Calculated properties

With r2SCAN meta-GGA, we obtain for CuHf₄C₂S in P6̄m2 a bulk modulus of 159 GPa.

Calculations on CuBa₂HgO₄ in P4/mmm with vdW-DF-cx yield an electronic DOS in a window of about ±0.4 eV centered on the Fermi energy of 0.100 states/eV per atom.

With r2SCAN meta-GGA, we obtain for tetragonal YOF ([110], [001] shear strain component = +3%) (remark: without LO-TO splitting) a highest phonon wavenumber at q = 0 (without LO–TO splitting) of 548 cm⁻¹.

Calculations on the (100) CuMg₄Y surface in Cmmm (terminated by 2 Mg over 2 Mg, Y, 2 Cu and 2 Mg) with r2SCAN meta-GGA yield a surface energy of 1.0 J m⁻².

With r2SCAN meta-GGA, we obtain for BiAuAs in P3m1 a real relative permittivity (n² − k²) at 633 nm of -39 and an imaginary part of the dielectric constant at a wavelength of 633 nm of 23.

With r2SCAN meta-GGA, we obtain for ThCu₂Rb₂S₄ in C2/m an energy above the convex hull of 5 meV atom⁻¹, an energy of cohesion of 4.43 eV/atom, a mass per unit volume of 4.97 g/cm3 and a formation energy with SOC of -1.420 eV/atom.

Calculations on Baᵢ migration in AlInBa₂O₅ in P6₃/mmc (ion charge: 2, path: the easiest) with r²SCAN on a learned potential's paths yield a migration energy barrier of 0.55 eV.

Calculations on the (100) Cu₄Ni₃ surface in C2/m (film thickness 10.8 Å) with r²SCAN+rVV10 yield a surface energy of 2.5 J m⁻².

Calculations on Ti₅Se₄(100) deposited on Bi₂O₂Te(103) with r²SCAN+rVV10 (remark: this method failed a lab check: work of separation) yield a work of separation of 0.73 J m⁻².

Calculations on RbMnF₄·H₂O in C2/c with HSE06 hybrid DFT yield an optical permittivity ε_opt of 2.20, an index of refraction (n) of 1.48, a birefringence of 0.045, an electronic zero-frequency reflectivity R(0) of 0.038 and an electronic part of the polarisability (α_el) of 7.79 Å³ per formula unit.

With DFT-LDA, we obtain for Pd₄Mn in P1̄ (under uniaxial strain of +1% in the [010] direction, other dimensions fixed) a net spin moment of 0.0 μB per atom.

With r2SCAN meta-GGA, we obtain for Al₃PdAg₂Zr₃ in P6̄2m (in the Zr₃Rh₂PdAl₃ lattice) an electronic DOS in a window of about ±0.2 eV centered on the Fermi energy of 0.432 states/eV per atom.

Calculations on pyrite-type SiP₂ with r²SCAN-L yield an electronic DOS in a window of about ±0.4 eV centered on the Fermi energy of 0.112 states/eV per atom.

With r2SCAN meta-GGA, we obtain for Cu5Zn2Al2 in C2/m a hyperbolic bandwidth of 0.00 eV and a ⟨ε_2^inter⟩ (800–2500 nm) of 24.

With r2SCAN meta-GGA, we obtain for Pd₃CaF₉ in Cc an effective hole mass along a direction tilted 22° from the normal to the a–b plane of 11 m₀, an effective mass of holes in the b direction of 17 m₀ and a m_h* along [101̄] of 33 m₀.

With r2SCAN meta-GGA, we obtain for LiCsN₂H₄S₂O₆ in P1̄ an average Cs vibrational frequency ω_av of 56 cm⁻¹, an average Li vibrational frequency ω_av of 401 cm⁻¹, an average N vibrational frequency ω_av of 609 cm⁻¹, an average H vibrational frequency ω_av of 1719 cm⁻¹, an average S vibrational frequency ω_av of 662 cm⁻¹ and an average O vibrational frequency ω_av of 489 cm⁻¹.

Calculations on AlAs0.75P0.25/Al0.5Ga0.5As0.5P0.5 on GaP(001) with HSE06 + SOC yield a conduction band offset of the second layer with respect to the first layer of 0.265 eV, a valence band offset of the first layer with respect to the second layer of -0.127 eV, a calculated bandgap of the first layer of 1.705 eV and a calculated bandgap of the second layer of 1.843 eV.

With r2SCAN meta-GGA, we obtain for B₂₁Co₇₃Mo₆ metallic glass (remark: a learned potential made the glass) a mass density ρ_m of 8.497 g/cm3, an average atomic coordination of 12.115, an avg. bond length of 2.413 Å and an energy of formation ΔE_f of 0.046 eV/atom.

With r²SCAN+rVV10 and r²SCAN, we obtain for Ba₃SiS₅ in Pnma an electron Fröhlich parameter α_e of 2.45, an electron polaron binding energy of 72 meV, an e⁻ polaron eff. mass of 1.2 m₀ and a mean polar LO phonon energy of 28 meV.

With HSEsol, we obtain for Mg₄Ba₄AsP₃O₂ in Amm2 ((010)-plane biaxial strain: -4.5%) a calculated VBM–CBM gap of 0.5 eV.

With r2SCAN meta-GGA, we obtain for TiPTe in Immm a g(E_F) of 0.096 per eV per atom.

Calculations on La₂Sr₄Sb₃O₂ in I4/mmm with r²SCAN+rVV10 yield a D(E_F) with spin-orbit interaction of 0.37 per eV per atom.

With r2SCAN meta-GGA, we obtain for Cu₆YO₈Cl in Fm3̄m a real relative permittivity (n² − k²) at 633 nm of 3.6 and an imaginary part of the dielectric constant at a wavelength of 633 nm of 6.0.

Calculations on the (101) ZrCuSiAs-type MnLaAsO surface (terminated by La over MnO, from the bulk band edges) with r2SCAN meta-GGA yield a valence band maximum below the vacuum level of 2.7 eV.

Calculations on CoFeCaP₂ in I4̄m2 (in the BaFeCoP₂ lattice) with PBEsol+DMFT yield a calculated VBM–CBM gap of 0.0 eV.

With r²SCAN+rVV10, we obtain for BiSe₂(100) deposited on BaZrN₂(001) a shortest nearest-neighbor distance across the interface of 2.21 Å and an interfacial dipole of 2.54 eV.

Calculations on Ba3B6O11F2 in P21 with r2SCAN meta-GGA yield a formation enthalpy of -3.0 eV/atom.

With r2SCAN meta-GGA, we obtain for Zn₃Nb₄Sc₂C₃ in C2/c a Drude plasma frequency of 2.29 eV, a root-mean-square Fermi velocity of 2.52 ×10⁵ m/s, a ρλ of 25.5 ×10⁻¹⁶ Ω m², a ħω_p,min of 1.93 eV, a maximum Drude plasma frequency of 2.58 eV and a ρλ along the most favorable axis of 20.6 ×10⁻¹⁶ Ω m².

With r2SCAN meta-GGA, we obtain for the 121Sb Mössbauer resonance in NpIn₂SbO₈ in Cmmm an isomer shift (IS) at the Sb site relative to InSb of 8.01 mm/s, a Sb quadrupole interaction eQV_zz of 3.80 mm/s, an antimony electric field gradient (V_zz) of -8.66 ×10²¹ V/m² and an electric field gradient asymmetry η at the antimony nucleus of 0.67.

Calculations on a film of Ta(110) on Hf-terminated SrHfO₃(101) (orthorhombic perovskite structure) with r²SCAN+rVV10 (remark: this method failed a lab check: a work of adhesion's change between two substrates) yield a work of separation of 1.99 J m⁻², a W_ad (capped at 2γ_metal) of 1.99 J m⁻² and an equilibrium wetting angle θ_eq of 108 °.

With r²SCAN+rVV10, we obtain for SnRbP in P6₃mc a calculated smallest same-k valence-to-conduction gap with SOC of 1.04 eV.

Calculations on Ti₂MgO₄ in I4₁/a with r²SCAN+U yield an average volume per atom of 11 Å3/atom.